{"formula": "CaAuZn2Pb", "sg": "I4mm", "xc": "HSE12s", "volume of the unit cell (10 atoms) [Å³]": 228.5}
{"formula": "orthorhombic ZrHf2N", "sg": "Immm", "xc": "r2SCAN+SOC", "volume of the unit cell [Å³]": 141.1, "number of atoms in the cell": 8}
{"formula": "trigonal ordered Ta1.5Nb1.5C2", "sg": "P3m1", "xc": "GGA-PBE", "volume of the unit cell (20 atoms) [Å³]": 258.8, "volume per atom [Å³]": 12.94}
{"formula": "orthorhombic Ta2TiC3", "sg": "Immm", "xc": "GGA-PBEsol", "volume of the unit cell (Z = 2) [Å³]": 127.4}